Calculations on FeAs2O in Pmc21 (-3.6% [100] uniaxial strain, lateral dimensions fixed) with PBEsol+DMFT yield a calculated band gap of 0.81 eV. Calculations on Ga2ZnAg4 in Immm with r2SCAN yield a colour CIELAB (L*) of 88, a colour CIELAB (a*) of 3, a colour CIELAB (b*) of 0.00 and a colour CIELAB (C*) of 3. With r2SCAN + SOC, we obtain for MnPbRbCl5 in C2/c a magnetic anisotropy constant of 0.021 MJ/m³ and a magnetic anisotropy energy of 0.034 meV per magnetic atom. Calculations on a neutral manganese-on-tantalum antisite defect in MnTa3Mg4N8 in R-3m (cell size N_atoms = 32) with BEEF-vdW yield a density of states within about 0.4 eV of the Fermi level of 0.327 states/eV per atom, a spin polarisation near the Fermi level of 25.07 %, a net spin moment of the cell of 11.08 μB and a largest spin moment on one atom of 3.697 μB. With r2SCAN, we obtain for GaIn4Pd in I41/amd a quadrupole coupling size (Ga) of 1.93 MHz and a highest NQR line (Ga) of 0.964 MHz. With vdW-DF2, we obtain for a titanium atom occupying a scandium lattice site in scandium vanadate in C2/c (1 of 4 replaced) a net spin moment of the cell of 0.959 μB and a largest spin moment on one atom of 0.781 μB. Calculations on Pd8Mg in I4/mmm with r2SCAN yield a width of hyperbolic range of 0.00 eV and a mean interband ε2 from 800 to 2500 nm of 44. With r2SCAN, we obtain for a neutral chlorine vacancy in Sr2BN2Cl in Pnma (under chlorine-rich conditions) a unrelaxed formation energy of 4.91 eV and a change of net moment of 1 μB. With PET-MAD-S 1.6 (machine-learned potential), we obtain for Cu4Y4Se3STe4 in Pm a lowest optical phonon at the zone centre (negative if imaginary) of 14.65 cm⁻¹. Calculations on p-type transport in theta-tantalum nitride with r2SCAN + SOC (remark: The undoped crystal's own electrons and holes change the coefficient by 10 μV/K or more up to 10¹⁹ per cm³ at 300 K, up to 10²⁰ at 600 K and up to 10²⁰ at 900 K, and the second set's often at heavier doping and lower temperature too. Those values hang on the overlap, and on giving electrons and holes the same relaxation time. r2SCAN can close a real gap. HSE06 gives these bands no gap) yield a Seebeck coefficient at 900 K (doping 1e+18 per cm³) of 52 μV/K, a Seebeck coefficient at 900 K (doping 1e+19 per cm³) of 56 μV/K and a Seebeck coefficient at 900 K (doping 1e+20 per cm³) of 82 μV/K. Calculations on the Cs3SbS3(210) surface in P213 with r2SCAN+rVV10 (remark: perhaps lowered by a distortion) yield a surface energy of 0.31 J/m². Calculations on LaRh2Bi3 in Pmc21 with r2SCAN yield a plasma frequency of 2.85 eV, a rms Fermi velocity of 3.40 ×10⁵ m/s, a resistivity times mean free path of 22.3 ×10⁻¹⁶ Ω m², a lowest plasma frequency of 2.55 eV, a highest plasma frequency of 3.10 eV and a resistivity times mean free path along best axis of 19.0 ×10⁻¹⁶ Ω m².